First-principles data

Hf4IrPd (space group P4/mcc) by DFT (r2SCAN) -> formation energy -0.59 eV/atom
CuMnSe4 (space group P21/c) by DFT (r2SCAN) -> formation energy -0.38 eV/atom
AsBaMn2P (space group I4mm) by DFT (r2SCAN) (remark: doubtful: it includes the strain energy of another functional's geometry) -> formation energy -0.71 eV/atom
BaSc2SrTe6 (space group Cm) by PET-OMat-S (machine-learned potential) -> formation energy -1.24 eV/atom